{"compound": "hexagonal YInO₃ (yttrium indium oxide)", "space_group": "P6₃cm, #185", "method": "r2SCAN", "remark": "signs depend on the cell's orientation", "ionic contribution to the electro-optic coefficient r33 [pm/V]": -1.18, "ionic contribution to the electro-optic coefficient r51 [pm/V]": 0.47, "ionic contribution to the electro-optic coefficient r13 [pm/V]": -0.07}
{"compound": "trigonal W₃Se₂S₄", "space_group": "P3m1, #156", "method": "r2SCAN and r2SCAN+rVV10", "remark": "signs depend on the cell's orientation", "ionic contribution to the electro-optic coefficient r33 [pm/V]": 0.01, "ionic contribution to the electro-optic coefficient r51 [pm/V]": -0.03, "ionic contribution to the electro-optic coefficient r22 [pm/V]": 0.03, "ionic contribution to the electro-optic coefficient r13 [pm/V]": 0.00}
{"compound": "monoclinic calcium molybdenum oxide (Ca₂MoO₅)", "space_group": "C2, #5", "method": "r2SCAN", "remark": "signs depend on the cell's orientation", "ionic contribution to the electro-optic coefficient r61 [pm/V]": 1.47, "ionic contribution to the electro-optic coefficient r32 [pm/V]": 0.52, "ionic contribution to the electro-optic coefficient r43 [pm/V]": 0.41, "ionic contribution to the electro-optic coefficient r22 [pm/V]": 2.25, "ionic contribution to the electro-optic coefficient r12 [pm/V]": -0.20, "ionic contribution to the electro-optic coefficient r52 [pm/V]": -0.19}
{"compound": "orthorhombic cadmium zinc selenide (CdZnSe₂)", "space_group": "Pmn2₁, #31", "method": "r2SCAN and r2SCAN+rVV10", "remark": "signs depend on the cell's orientation", "ionic contribution to the electro-optic coefficient r33 [pm/V]": 0.48, "ionic contribution to the electro-optic coefficient r13 [pm/V]": -0.42, "ionic contribution to the electro-optic coefficient r23 [pm/V]": -0.39, "ionic contribution to the electro-optic coefficient r51 [pm/V]": -0.33, "ionic contribution to the electro-optic coefficient r42 [pm/V]": -0.26}
{"compound": "trigonal BiB₂O₅H", "space_group": "P3₁, #144", "method": "r2SCAN", "remark": "signs depend on the cell's orientation", "ionic contribution to the electro-optic coefficient r33 [pm/V]": -6.64, "ionic contribution to the electro-optic coefficient r13 [pm/V]": -4.94, "ionic contribution to the electro-optic coefficient r22 [pm/V]": 1.49, "ionic contribution to the electro-optic coefficient r51 [pm/V]": -1.09, "ionic contribution to the electro-optic coefficient r11 [pm/V]": -0.71, "ionic contribution to the electro-optic coefficient r41 [pm/V]": 0.87}
{"compound": "chalcopyrite SnMgAs₂", "method": "r2SCAN and r2SCAN+rVV10", "remark": "signs depend on the cell's orientation", "ionic contribution to the electro-optic coefficient r63 [pm/V]": 0.97, "ionic contribution to the electro-optic coefficient r41 [pm/V]": 0.88}
{"compound": "tetragonal AlSbO₄ (aluminum antimonate)", "space_group": "I4₁md, #109", "method": "r2SCAN", "remark": "signs depend on the cell's orientation", "ionic contribution to the electro-optic coefficient r13 [pm/V]": 0.30, "ionic contribution to the electro-optic coefficient r51 [pm/V]": -0.17, "ionic contribution to the electro-optic coefficient r33 [pm/V]": 0.29}
{"compound": "CaGa4O7", "space_group": "Pmn21", "method": "r2SCAN", "remark": "signs depend on the cell's orientation", "ionic contribution to the electro-optic coefficient r23 [pm/V]": -4.97, "ionic contribution to the electro-optic coefficient r13 [pm/V]": 2.05, "ionic contribution to the electro-optic coefficient r33 [pm/V]": -1.06, "ionic contribution to the electro-optic coefficient r51 [pm/V]": 0.61, "ionic contribution to the electro-optic coefficient r42 [pm/V]": -0.37}
{"compound": "orthorhombic Mg₂PO₄Cl", "space_group": "Pna2₁, #33", "method": "r2SCAN", "remark": "signs depend on the cell's orientation", "ionic contribution to the electro-optic coefficient r23 [pm/V]": -0.52, "ionic contribution to the electro-optic coefficient r33 [pm/V]": 0.50, "ionic contribution to the electro-optic coefficient r42 [pm/V]": -0.33, "ionic contribution to the electro-optic coefficient r13 [pm/V]": -0.14, "ionic contribution to the electro-optic coefficient r51 [pm/V]": -0.09}
{"compound": "Ti2FePtSb2", "space_group": "I-42d", "method": "r2SCAN", "remark": "signs depend on the cell's orientation", "ionic contribution to the electro-optic coefficient r63 [pm/V]": 1.56, "ionic contribution to the electro-optic coefficient r41 [pm/V]": 0.95}
{"compound": "hexagonal Mo₃Se₂S₄", "space_group": "P6̄m2, #187", "method": "r2SCAN and r2SCAN+rVV10", "remark": "signs depend on the cell's orientation", "ionic contribution to the electro-optic coefficient r22 [pm/V]": -0.03}
{"compound": "Zn2SeS", "space_group": "P-4m2", "method": "r2SCAN", "remark": "signs depend on the cell's orientation", "ionic contribution to the electro-optic coefficient r51 [pm/V]": -0.35, "ionic contribution to the electro-optic coefficient r13 [pm/V]": -0.35}
{"compound": "monoclinic Pb₂ZrTiO₆ (PZT 50/50)", "space_group": "Cm, #8", "method": "r2SCAN", "remark": "signs depend on the cell's orientation", "ionic contribution to the electro-optic coefficient r53 [pm/V]": 24.0, "ionic contribution to the electro-optic coefficient r33 [pm/V]": -11.7, "ionic contribution to the electro-optic coefficient r11 [pm/V]": 8.75, "ionic contribution to the electro-optic coefficient r23 [pm/V]": -7.56, "ionic contribution to the electro-optic coefficient r13 [pm/V]": 5.16, "ionic contribution to the electro-optic coefficient r31 [pm/V]": 3.58}
{"compound": "tetragonal InGeSbO₆", "space_group": "P4₂nm, #102", "method": "r2SCAN", "remark": "signs depend on the cell's orientation", "ionic contribution to the electro-optic coefficient r33 [pm/V]": 0.05, "ionic contribution to the electro-optic coefficient r13 [pm/V]": -0.08, "ionic contribution to the electro-optic coefficient r51 [pm/V]": -0.04}
{"compound": "tetragonal gallium aluminum phosphide (Ga₃AlP₄)", "space_group": "I4̄2m, #121", "method": "r2SCAN", "remark": "signs depend on the cell's orientation", "ionic contribution to the electro-optic coefficient r63 [pm/V]": -0.49, "ionic contribution to the electro-optic coefficient r41 [pm/V]": -0.50}
{"compound": "monoclinic CaP₂N₄", "space_group": "Cc, #9", "method": "r2SCAN", "remark": "signs depend on the cell's orientation", "ionic contribution to the electro-optic coefficient r51 [pm/V]": 0.55, "ionic contribution to the electro-optic coefficient r13 [pm/V]": 0.43, "ionic contribution to the electro-optic coefficient r33 [pm/V]": -0.81, "ionic contribution to the electro-optic coefficient r21 [pm/V]": 0.52, "ionic contribution to the electro-optic coefficient r62 [pm/V]": 0.33, "ionic contribution to the electro-optic coefficient r23 [pm/V]": -0.31}